crystal & space group & system & theory & remark & result \\
\hline
AcHgO$_{6}$I & P312 & neutral fluorine interstitial, supercell of 27 atoms & B1WC & doubtful & total spin moment m$_{s}$ of the cell 0.248 μ_B; highest spin magnetic moment among all atomic sites 0.033 μ_B \\
CaMgSe$_{2}$ & R-3m & nitrogen replacing selenium, optimal growth conditions for forming the defect & r2SCAN with HSE06 band edges & - & formation energy (charge +2, Fermi level at VBM) 2.20 eV; formation energy (charge -1, Fermi level at VBM) 3.39 eV \\